Formula, Symmetry, Functional, Mean atoms-in-molecules (AIM) basin volume for C [Å³], Mean atoms-in-molecules (AIM) basin volume for H [Å³], Mean atoms-in-molecules (AIM) basin volume for O [Å³], Mean atoms-in-molecules (AIM) basin volume for N [Å³], Mean atoms-in-molecules (AIM) basin volume for I [Å³]
C7H7IN2O3, P-1, r2SCAN+rVV10, 9.1, 5.4, 15.6, 11.3, 44.5